First-principles data

hexagonal Y3CoGa5 in P-62m, No. 189 by r²SCAN -> interband ε2 (3 eV) 20, interband ε2 (5 eV) 9.0
orthorhombic LiY6In5 in Cmmm, No. 65 by r²SCAN -> colour CIELAB (L*) 80, colour CIELAB (a*) -1, colour CIELAB (b*) 2, colour CIELAB (C*) 2